Simulation summary

With PET-MAD-S 1.6 (machine-learned potential), we obtain for Cd4ZnS4Te [Imm2] a unit cell volume of 516.1 Å³ and a number of atoms in the cell of 20.
Calculations on iron(II) oxide [P42/mmc] with HSE06 yield a unit cell volume (4 atoms) of 48.36 Å³.
With HISS, we obtain for Ag6S2Se [I4/mmm] a unit cell volume (Z = 2) of 372.2 Å³.
With r2SCAN, we obtain for Be7SiB2C2 [Fd-3m] a unit cell volume (96 atoms) of 731.5 Å³.
Calculations on Nb2HfPb3O9 [Cmmm] with MACE-MPA-0 (machine-learned potential) yield a unit cell volume of 422.7 Å³ and a number of atoms in the cell of 30.
Calculations on C15 Pt2Na with PBE yield a unit cell volume (24 atoms) of 434.8 Å³.
With HSE06, we obtain for LaS2 [C2/m] a unit cell volume (12 atoms) of 310.6 Å³ and a volume per atom of 25.88 Å³.
With r2SCAN, we obtain for NbRb2FrTe4 [I-42m] a unit cell volume of 742.1 Å³ and a number of atoms in the cell of 16.
Calculations on PbGe7 [P3m1] with MACE-MPA-0 (machine-learned potential) yield a unit cell volume (8 atoms) of 203.9 Å³.
With SG4, we obtain for Al6As5N [P31m] a unit cell volume (12 atoms) of 239.6 Å³.
With vdW-DF3-opt2, we obtain for InBi2Se4Cl [C2/m] a unit cell volume of 419.1 Å³, a number of atoms in the cell of 16 and a volume per atom of 26.20 Å³.
Calculations on TiWN [P31m] with PET-MAD-S 1.6 (machine-learned potential) yield a unit cell volume (Z = 3) of 108.2 Å³.
Calculations on LaPbO2Br [Cmcm] with r²SCAN+rVV10 yield a unit cell volume of 417.4 Å³ and a number of formula units Z of 4.
With r²SCAN+rVV10, we obtain for lead sesquioxide [P21/c] a unit cell volume (Z = 4) of 306.8 Å³.
Calculations on ZrMg3N2 [P-3m1] with r2SCAN yield a unit cell volume (12 atoms) of 182.4 Å³.
Calculations on K2ZrSi3O9 [P63/m] with HSE06 yield a unit cell volume (Z = 2) of 429.6 Å³.
With PBE, we obtain for lithium metal [Fm-3m] a unit cell volume of 81.14 Å³ and a number of atoms in the cell of 4.
Calculations on Ca5Ba4 [I4/mmm] with r2SCAN yield a unit cell volume (18 atoms) of 941.6 Å³.
Calculations on Al5Ba4 [P63/mmc] with r2SCAN yield a unit cell volume of 577.4 Å³ and a number of atoms in the cell of 18.
Calculations on δ-tantalum nitride with PBE yield a unit cell volume (8 atoms) of 86.36 Å³ and a volume per atom of 10.80 Å³.
Calculations on Pd6YSb [P4/mmm] with BEEF-vdW yield a unit cell volume of 139.7 Å³ and a number of atoms in the cell of 8.
With rev-vdW-DF2, we obtain for CrWTe4 [P-6m2] a unit cell volume of 153.2 Å³, a number of formula units Z of 1 and a volume per atom of 25.54 Å³.
Calculations on Al2Ge2O7 [Fd-3m] with HSE06 yield a unit cell volume (Z = 8) of 805.5 Å³ and a volume per atom of 9.153 Å³.
With PET-OMat-S (machine-learned potential), we obtain for Mg4N [Pm-3m] a unit cell volume of 85.79 Å³ and a number of formula units Z of 1.
With PBE, we obtain for InGaAlAs3 [Cm] a unit cell volume (24 atoms) of 612.7 Å³ and a volume per atom of 25.53 Å³.
With r²SCAN+SOC, we obtain for Ga3BNP3 [Cm] a unit cell volume (16 atoms) of 252.9 Å³.
Calculations on Pd2GeSi [P21] with PBE yield a unit cell volume of 126.2 Å³, a number of formula units Z of 2 and a volume per atom of 15.78 Å³.
Calculations on dimanganese nitride [Pnnm] with r2SCAN yield a unit cell volume of 59.86 Å³, a number of atoms in the cell of 6 and a volume per atom of 9.977 Å³.
Calculations on L21 InPd2Y with r²SCAN-L yield a unit cell volume of 312.1 Å³ and a number of atoms in the cell of 16.
Calculations on Ag2NiF8 [P21/c] with r²SCAN+U yield a unit cell volume of 289.5 Å³ and a number of atoms in the cell of 22.
With PBEsol, we obtain for A15 Cr3Ge a unit cell volume (8 atoms) of 92.86 Å³.
With r²SCAN+rVV10, we obtain for MnKHCl2 [P4/mmm] a unit cell volume (5 atoms) of 98.75 Å³ and a volume per atom of 19.75 Å³.